Calculated properties

At the WC level, the potassium gold chloride KAuCl2 (P63/mmc) (remark: doubtful) shows a reciprocal of the direction-averaged inverse hole effective mass of 2.071 mₑ. At the r²SCAN level, the cadmium zinc selenide CdZn5Se6 (R3) shows a reciprocal of the direction-averaged inverse hole effective mass of 0.328 mₑ. According to AM05, the lithium silver fluoride Li2AgF3 (P-3m1) (under an applied pressure of 6 GPa) (remark: doubtful) has a reciprocal of the direction-averaged inverse hole effective mass of 2.586 mₑ. At the GGA-PBEsol level, the barium strontium hafnium oxide BaSrHf2O6 (P4/mmm) (remark: doubtful) shows a reciprocal of the direction-averaged inverse hole effective mass of 1.214 mₑ. At the r²SCAN level, the magnesium cadmium selenide Mg3Cd4Se7 (R3m) shows a reciprocal of the direction-averaged inverse hole effective mass of 0.411 mₑ, a Hill-averaged shear modulus GH of 16.13 GPa, a VRH Young's modulus of 43.74 GPa, an elastic stiffness constant C11 of 76.98 GPa and an elastic stiffness constant C12 of 39.52 GPa. According to WC, K2LiAlP2 (Ibam) has a reciprocal of the direction-averaged inverse hole effective mass of 1.947 mₑ. At the HSE level, Rb5InC2O6F2 (Pm) (remark: doubtful) shows a reciprocal of the direction-averaged inverse hole effective mass of 2.132 mₑ. According to SCAN, K2Ba2GaBO6 (Cm) (remark: doubtful) has a reciprocal of the direction-averaged inverse hole effective mass of 5.620 mₑ. According to rVV10, C5P4 (R3c) has a reciprocal of the direction-averaged inverse hole effective mass of 1.282 mₑ, a Hill-averaged shear modulus GH of 3.87 GPa, a VRH Young's modulus of 10.14 GPa, an elastic stiffness constant C11 of 12.69 GPa and an elastic stiffness constant C12 of 8.68 GPa. At the r²SCAN+D3(BJ) level, B2NP (P-4m2) shows a reciprocal of the direction-averaged inverse hole effective mass of 0.308 mₑ. At the MS-PBEl level, ordered MoSe0.5Te1.5 (P2/m) shows a reciprocal of the direction-averaged inverse hole effective mass of 2.515 mₑ. According to r²SCAN, the hafnium tin platinum sulfide HfSn2PtS8 (P3m1) has a reciprocal of the direction-averaged inverse hole effective mass of 2.144 mₑ and a median photon energy of the optical transitions of 4.803 eV. According to HISS, Ti2SiGeO8 (I-4m2) (remark: doubtful) has a reciprocal of the direction-averaged inverse hole effective mass of 1.270 mₑ. According to TM, Mg4Zn3CdS8 (C2) has a reciprocal of the direction-averaged inverse hole effective mass of 0.562 mₑ. According to SCAN+rVV10, Mg2SnGeP4 (I-4) has a reciprocal of the direction-averaged inverse hole effective mass of 0.327 mₑ. At the r²SCAN+rVV10 level, P2SSe2 (C2/m) (at 0.5 GPa) shows a reciprocal of the direction-averaged inverse hole effective mass of 0.276 mₑ. At the r²SCAN level, LaBr2I (P21/m) shows a reciprocal of the direction-averaged inverse hole effective mass of 0.979 mₑ.